PBE gives FeCo2Ni (space group Cmmm) a conventional cell volume of 88.69 Å³ and a number of atoms in the cell of 8. r²SCAN+rVV10 gives Zr2Te3I (space group P-3m1) a unit cell volume of 373.2 Å³ and a number of atoms in the cell of 12. r²SCAN+U gives Ca3ZnCr8O16 (space group P-4m2) a conventional cell volume (28 atoms) of 318.4 Å³. LDA predicts that Mn2NiAu (space group P4/mmm) has a volume of the unit cell (Z = 1) of 52.46 Å³. PBEsol gives Ca2ZrTaO6 (space group P4/mmm) a conventional cell volume (Z = 1) of 132.2 Å³. PBEsol gives fcc Ir (space group Fm-3m) a cell volume V of 56.19 Å³ and a number of atoms in the cell of 4. HSE06 predicts that TiAg (space group Pmma) has a unit cell volume of 69.49 Å³, a number of formula units Z of 2 and a volume per atom of 17.37 Å³. r2SCAN predicts that Cu2Si (space group Fm-3m) has a cell volume (Z = 4) of 164.6 Å³. r²SCAN+rVV10 predicts that In5Se8 (space group P-42m) has a conventional cell volume (Z = 1) of 384.0 Å³. PBE predicts that AlCrO2(OH)2 (space group Pc) has a volume of the conventional unit cell of 135.2 Å³, a number of atoms in the cell of 16 and a volume per atom of 8.450 Å³. r2SCAN gives Mn3Fe3Si2 (space group R3m) a unit cell volume (hexagonal axes) of 285.8 Å³ and a number of atoms in the cell of 24. MACE-MPA-0+D3(BJ) (machine-learned potential) predicts that Sc2O2ClBr (space group Pmm2) has a volume of the conventional unit cell (6 atoms) of 115.9 Å³ and a volume per atom of 19.31 Å³. r2SCAN gives rocksalt lead selenide a unit cell volume of 235.9 Å³ and a number of atoms in the cell of 8. PBE predicts that Ti2TaNbO8 (space group C222) has a cell volume V of 302.9 Å³ and a number of atoms in the cell of 24. PBE gives HfSnO4 (space group P2_1/m) a unit cell volume (Z = 2) of 143.7 Å³. r²SCAN+rVV10 gives Li2CuAl (space group P4_2/mmc) a unit cell volume (Z = 2) of 108.6 Å³.